DFT results

silver cobalt oxide (AgCoO2) (P63mc) by MACE-MPA-0 (machine-learned potential) → unit cell volume 87.88 Å³, number of atoms in the cell 8
Cs2Ga3(As3O10)(AsO4)2 (C2/c) by r²SCAN → unit cell volume (Z = 4) 1728 Å³, volume per atom 15.43 Å³
HgCdSTe (P-4m2) by r²SCAN → unit cell volume 242.4 Å³, number of atoms in the cell 8
CaLaO2(O2) (Cm) by r²SCAN → unit cell volume 184.8 Å³, number of atoms in the cell 12